DFT results

According to DFT-r2SCAN, V2Sr5N6 (No. 15) has an elastic tensor component C11 of 146 GPa, an elastic tensor component C12 of 64.2 GPa, an elastic tensor component C13 of 49.2 GPa, an elastic tensor component C22 of 114 GPa, an elastic tensor component C23 of 65.8 GPa and an elastic tensor component C33 of 154 GPa.

At the r²SCAN+rVV10 level, BiLiOS (No. 29) shows a formation energy from the elements of -1.24 eV/atom.

According to DFT-r2SCAN, Fe4MnSiB2 (No. 140) (at 600 K) has a size of cubic forces relative to harmonic forces in per cent for classical thermal motion of 19, a percent of heat-carrying phonon scattering due to four-phonon processes of 9 and a wave-like tunneling share of κL in percent of 5.

At the DFT-r2SCAN level, AuIrHfSc (No. 99) shows an optical reflectivity R at 450 nm of 28 %, an optical reflectivity R at 550 nm of 45 %, an optical reflectivity R at 633 nm of 56 % and an optical reflectivity R at 650 nm of 58 %.

According to DFT-r2SCAN, Ho2O2CN2 (No. 164) (at 600 K) has an a-axis lattice thermal conductivity of a single 100 nm grain of 4.0 W/m·K, a κL ∥ b (within one 100 nm grain) of 4.0 W/m·K and a lattice thermal conductivity along the c axis within a single 100 nm grain of 2.6 W/m·K.

According to DFT-HSE06, Mo2HfSi2C5 (No. 160) has a volume per atom of 12.3 A^3/atom.

At the r²SCAN+rVV10 shifted to the HSE06 gap level, Fr2Rb5O2Br3 (I4/mmm) shows a n(E ⊥ c) at 589 nm of 1.70 and a refractive index at 589 nm for light polarized along c of 1.88.

According to DFT-r2SCAN, GaMgGd (No. 189) has a magnetic moment per atom of 0.00 μB per atom.

According to r²SCAN shifted to the HSE06 gap+SOC, BiScV2O8 (P-3m1) has a n(E ⊥ c) at 589 nm of 2.18 and a refractive index at 589 nm for light polarized along c of 2.27.

At the DFT-r2SCAN level, SrGeP2 (No. 15) shows a Ge 4s PDOS per atom integrated over occupied states of 1.2, an occupied Ge 4s band center relative to the valence band maximum of -9.73 eV, a Ge 4p PDOS per atom integrated over occupied states of 2.5, a P 3p PDOS per atom integrated over occupied states of 4.1 and an occupied P 3p band center relative to the valence band maximum of -2.21 eV.

At the r²SCAN+rVV10 level, I4/mmm Pt2Si(101) on R-3m Bi(01-12), fit 4 shows an interface separation energy of 1.50 J m-2, a shortest distance across the interface of 2.77 angstrom and a contact potential difference of 0.873 eV.

According to DFT-PBEsol, double perovskite WCdBa2O6 (No. 225) (at 12 GPa) (remark: doubtful) has a lowest zone-center optical phonon frequency (negative if imaginary) of -127.4 cm-1.

At the DFT-r2SCAN level, HfZr3P4 (Pm-3m) shows a bare plasma frequency ωpl of 6.56 eV, a √⟨v_F²⟩ of 8.19 ×10⁵ m/s and a ρλ of 9.71 ×10⁻¹⁶ Ω m².

At the r²SCAN+rVV10 with HSE06 band edges level, yellow TlI (001) on top of cubic AlP (110) shows a valence-band offset (TlI minus AlP) of -0.28 eV.

At the DFT-HSE06 level, Mn3CaCs4F12 (No. 229) shows a highest Mn on-site moment magnitude within atom-centered spheres of 4.28 μ_B.

According to DFT-r2SCAN, a dilute B solute on Ge's site in HfMn6Ge6 (P6/mmm) (remark: with a chemical potential of 0.0 eV for the replaced atom) has an impurity solution energy relative to its pure element of 1.08 eV.

At the r²SCAN+SOC level, electrons as charge carriers in Ca2NF (No. 227) shows a Seebeck coefficient α for a doping density of 1e+18/cm³ at 300 K of -402 μV/K, a Seebeck coefficient α for a doping density of 1e+19/cm³ at 300 K of -212 μV/K and a Seebeck coefficient α for a doping density of 1e+20/cm³ at 300 K of -69 μV/K.

According to r²SCAN+rVV10, GaInCuAgTe4 (No. 82) has a constant-volume specific heat (Cv, 298 K) of 0.223 J/g·K.

According to DFT-r2SCAN, zincblende BP(111) surface (No. 216) (remark: may be polar) has a γ_surf of 2.73 J m-2.

At the r²SCAN+rVV10 level, Ba2AgSb (Fm-3m) shows an E_hull of 48 meV per atom, an atomization energy per atom of 3.47 eV/atom, a crystallographic density Dx of 5.95 g/cm^3 and a ΔHf (incl. SOC) of -0.861 eV/atom.

At the r²SCAN with HSE06 band edges level, substitutional nitrogen on the oxygen site (NO) in BaMoO6Se (No. 14) (site 4e at 0.06 0.02 0.23) (remark: further charges may be stable) shows a number of unpaired electrons (q = +3) of 0.00, a number of unpaired electrons (q = +1) of 0.00, a number of unpaired electrons (q = 0) of 1 and a number of unpaired electrons (q = -1) of 0.00.

At the DFT-r2SCAN level, Sn2PdBa8 (No. 12) shows a net spin magnetisation including spin-orbit coupling of 0.96 μB per formula unit.

At the DFT-r2SCAN level, Sc5Ti (Cmmm) shows a normalized volume derivative of the magnetic moment, (V/M)(dM/dV) of 0.10 and a bulk modulus under hydrostatic loading of 60.2 GPa.

According to r²SCAN+U, GaCuLaSrO5 (No. 9) has an electric field gradient (EFG) Vzz at strontium nuclei of -2.65 ×10²¹ V/m², a strontium electric field gradient (EFG) asymmetry parameter of 0.98, a modulus of the strontium nuclear quadrupole coupling e²Qq/h of 19.5 MHz, a highest nuclear quadrupole resonance frequency of strontium of 2.99 MHz, an electric field gradient (EFG) Vzz at lanthanum nuclei of -11.4 ×10²¹ V/m² and a lanthanum electric field gradient (EFG) asymmetry parameter of 0.38.